Computed values

formula & symmetry & method & result \\
\hline
Pd9CuAl2 & #123 & DFT (r2SCAN) & cell volume V 172.7 Å³; number of formula units Z 1 \\
Y4CON2 & #139 & DFT (r2SCAN) & conventional cell volume (16 atoms) 239.0 Å³ \\
Sr2FeOsO6 & #83 & r2SCAN+U & unit cell volume (Z = 1) 122.4 Å³ \\
Li2CaSiO4 & I-42m & DFT-PBEsol & volume of the conventional unit cell 162.6 Å³; number of formula units Z 2 \\